First-principles data

Crystal; Symmetry; Method; Result
NbW3S2Se6; P3m1, no. 156; r²SCAN+D3(BJ); "unit-cell volume 242.2 Å³; number of atoms in the cell 12; volume per atom 20.18 Å³"
Fe5Co; Cmmm, no. 65; DFT-r2SCAN; unit-cell volume (12 atoms) 138.6 Å³
Cr7IrTa8O32; P-1, no. 2; r²SCAN+U; "unit-cell volume (48 atoms) 517.4 Å³; volume per atom 10.78 Å³"
NaLiZrF6; P-31m, no. 162; DFT-r2SCAN; "unit-cell volume 221.6 Å³; number of formula units Z 2; volume per atom 12.31 Å³"
Au3BiSe4; I-42m; DFT-r2SCAN; "unit-cell volume 442.6 Å³; number of atoms in the cell 16"
Pb5ZnSeTe5; P3m1; PET-OMAD-S (machine-learned potential); "unit-cell volume (Z = 1) 368.0 Å³; volume per atom 30.67 Å³"
NaMoF6; Fm-3m, no. 225; DFT-r2SCAN; "unit-cell volume 566.1 Å³; number of formula units Z 4"
WNb4; C2/m, no. 12; DFT-r2SCAN; unit-cell volume (10 atoms) 174.6 Å³